{"formula": "Sr2FeMoO6 (strontium iron molybdate)", "sg": "No. 123", "case": "P4/mmm-type order, 33% pairs of dissimilar atoms", "xc": "BEEF-vdW", "remark": "doubtful: it includes the strain energy of another functional's geometry", "relative energy vs. Fm-3m ordering [meV atom⁻¹]": 29.85}